First-principles data

[r2SCAN meta-GGA] Hf3Ni4Sb2As2 in I-42m: F_vib(50 K) = 31 meV/atom, F_vib(100 K) = 28 meV/atom, F_vib(200 K) = 10 meV/atom, F_vib(298 K) = -19 meV/atom, F_vib(600 K) = -150 meV/atom, F_vib(1000 K) = -384 meV/atom
[r2SCAN+rVV10] Cs2ThBr5Cl in I4mm: F_vib(50 K) = 13 meV/atom, F_vib(100 K) = 2 meV/atom, F_vib(200 K) = -36 meV/atom, F_vib(298 K) = -86 meV/atom, F_vib(600 K) = -282 meV/atom, F_vib(1000 K) = -603 meV/atom
[r2SCAN meta-GGA] BaH2SiP4O14 in P-1: F_vib(50 K) = 117 meV/atom, F_vib(100 K) = 116 meV/atom, F_vib(200 K) = 109 meV/atom, F_vib(298 K) = 97 meV/atom, F_vib(600 K) = 33 meV/atom, F_vib(1000 K) = -101 meV/atom
[r2SCAN meta-GGA] Rb2(H3PO4)(SeO4) in Pc: F_vib(50 K) = 115 meV/atom, F_vib(100 K) = 112 meV/atom, F_vib(200 K) = 100 meV/atom, F_vib(298 K) = 81 meV/atom, F_vib(600 K) = -6 meV/atom, F_vib(1000 K) = -168 meV/atom